Simulation summary

## Mo15N16 (Cm)
r2SCAN results
unit-cell volume (Z = 2): 634.3 Å³

## Ni3In2O6 (C2/m)
r2SCAN+U results
unit-cell volume (22 atoms): 246.0 Å³